DFT results

Calculations on cubic Co₂AlGe [Fm3̄m] with DFT (r2SCAN) yield an elastic constant (C11) of 294 GPa, an elastic constant (C12) of 148 GPa and an elastic constant (C44) of 115 GPa.